DFT results

formula & space group & method & small-sphere absorption in water over the 400–700 nm range [μm²/μm³] & small-sphere absorption in water over the 700–1350 nm range [μm²/μm³] \\
\hline
Ni$_2$RuPd & P4/mmm & r2SCAN meta-GGA & 8.7 & 1.8 \\
Ca$_5$MgNi$_4$ & C2/m & r2SCAN meta-GGA & 28 & 8.4 \\
RuRh$_3$Ga$_4$ & P4/mmm & r2SCAN meta-GGA & 14 & 6.9 \\
ScZrCSe & P$\bar{6}$m2 & r2SCAN meta-GGA & 14 & 4.7 \\
HfZr$_5$P$_6$ & C2/m & r2SCAN meta-GGA & 21 & 8.1 \\
SrPdP2 & Cmcm & r2SCAN meta-GGA & 27 & 6.7 \\
Ta$_3$W$_5$ & P4/mmm & r2SCAN meta-GGA & 12 & 4.8 \\
ordered BaIn$_{0.5}$Al$_{0.5}$ & Amm2 & r2SCAN meta-GGA & 21 & 7.0 \\
V$_2$Co$_2$Au & P4/mbm & r2SCAN meta-GGA & 7.6 & 3.4 \\
Ta2CuSi & Amm2 & r2SCAN meta-GGA & 13 & 4.6 \\
Hf3Au4Ge2 & P-62m & r2SCAN meta-GGA & 8.9 & 5.0 \\
Sc$_4$MgC$_2$Sb & P$\bar{6}$m2 & r2SCAN meta-GGA & 23 & 6.2 \\
Mg2Ag9Sn & P4/mmm & r2SCAN meta-GGA & 23 & 1.6 \\
Sr$_2$RhAs & Amm2 & r²SCAN+rVV10 & 20 & 3.2 \\
Sc$_4$IrZn$_2$Ga & R$\bar{3}$m & r2SCAN meta-GGA & 15 & 6.2 \\
Pd$_7$Ge & Fm$\bar{3}$m & r2SCAN meta-GGA & 15 & 3.3 \\
Rb$_4$NaZn$_3$F$_{12}$ & Im$\bar{3}$m & r2SCAN meta-GGA & 4.4 & 2.7 \\
Y$_2$Ir$_5$InGa$_2$ & P4/mbm & r2SCAN meta-GGA & 17 & 4.4 \\
V$_2$MnFe & P4/mmm & r2SCAN meta-GGA & 11 & 6.3 \\
Mg$_3$PtAl$_3$Ge$_2$ & P$\bar{6}$2m & r2SCAN meta-GGA & 9.1 & 4.2 \\
LaZrSn & P4/nmm & r2SCAN meta-GGA & 15 & 5.0 \\
Y$_4$SnAsSe$_2$ & P2/m & r²SCAN+rVV10 & 14 & 9.4 \\
La$_2$NiPt$_3$Ge$_4$ & P$\bar{4}$m2 & r2SCAN meta-GGA & 21 & 6.8 \\
PtCuAu & I4mm & r2SCAN meta-GGA & 19 & 4.6 \\
In$_2$GaBi & P2$_1$/m & r²SCAN+rVV10 & 5.9 & 1.5 \\
Sc6Au5 & Immm & r2SCAN meta-GGA & 27 & 7.4 \\
Sr$_3$ScZn$_4$ & P4/mmm & r2SCAN meta-GGA & 30 & 7.2 \\
Mg$_2$Ni$_2$Sn & Immm & r2SCAN meta-GGA & 17 & 6.3 \\
Fe$_3$Ni & I4/mmm & r2SCAN meta-GGA & 15 & 5.3 \\
Li$_3$Mg$_{13}$ & Amm2 & r2SCAN meta-GGA & 5.9 & 1.5 \\
Y$_2$IrSn$_2$ & C2/m & r2SCAN meta-GGA & 15 & 6.2 \\
LaIrGe3 & I4mm & r2SCAN meta-GGA & 12 & 4.1 \\